Calculated properties

* AsCa2 in I4/mmm, tetragonal: r2SCAN with spin-orbit coupling r2SCAN+SOC band gap 0.00 eV, topological bandgap E_g from r2SCAN 0.00 eV
* BiHgK in R3m, rhombohedral: r2SCAN with spin-orbit coupling r2SCAN+SOC band gap 0.46 eV, topological bandgap E_g from r2SCAN 0.46 eV
* AgBiNa2 in Cmcm, orthorhombic: r2SCAN with spin-orbit coupling r2SCAN+SOC band gap 0.54 eV, topological bandgap E_g from r2SCAN 0.00 eV
* BiTe2Tl in R-3m, rhombohedral: r2SCAN with spin-orbit coupling r2SCAN+SOC band gap 0.05 eV